DFT results

Cu5O4(AsO4)2 (space group P-1, No. 2); r2SCAN; elastic stiffness C11: 160 GPa; elastic stiffness C12: 39.2 GPa; elastic stiffness C13: 62.0 GPa; elastic stiffness C22: 147 GPa; elastic stiffness C23: 41.3 GPa; elastic stiffness C33: 126 GPa
YNi2Ge2 (space group I4/mmm, No. 139), dilute B on the Ge site (B_Ge); r2SCAN; enthalpy of dissolution per solute atom at saturation: 0.49 eV; volume difference relative to the pure host: -11.0 Å³ per solute atom
CaC2-III (space group C2/m, No. 12); r2SCAN; lowest zone-centre optic mode frequency (negative when imaginary): 95.08 1/cm
Zr2TaC3 (space group Pnma, No. 62); r2SCAN; product of resistivity and electron mean free path along the least favourable axis: 16.8 ×10⁻¹⁶ Ω m²